First-principles data

We ran DFT-PBEsol on tetragonal zirconium oxide (ZrO2) (at 20 GPa) and found that its entropy at 298.15 K is 46.11 J/(mol K). In the lab, ZrO2 (phase not stated) at ambient pressure shows a standard entropy of 12.03 cal/(mol K) (298 K).